According to DD-r²SCANH, orthorhombic HfCu₂BaS₄ (space group I222) (in the unit cell of BaCu₂HfSe₄) has a calculated energy band gap of 3.12 eV.
At the DFT (r2SCAN) level, orthorhombic AlFe₂Ca (space group Pmma) shows a mean Bader charge on calcium atoms of 1.32 e, a mean Bader charge on iron atoms of -0.62 e and a mean Bader charge on aluminum atoms of -0.08 e.
According to r²SCAN + spin-orbit coupling, holes in monoclinic Ti₄Ag₂O₉ (space group C2/m) has a maximum PF/τ at room temperature of 10 ×10¹⁰ W/(m K² s), a maximum PF/τ at 600 K of 13 ×10¹⁰ W/(m K² s) and a maximum PF/τ at 900 K of 14 ×10¹⁰ W/(m K² s).
At the r²SCAN+rVV10 with HSE06 band edges level, K_Ba in monoclinic Ba₆Te₃SeS₂ (space group C2/m) (Wyckoff site 8j, x = 0.25, y = 0.33, z = 0.73, optimal growth conditions for forming the defect) (remark: further charges may be stable) shows a defect formation energy E^f for a mid-gap Fermi level of 0.01 eV.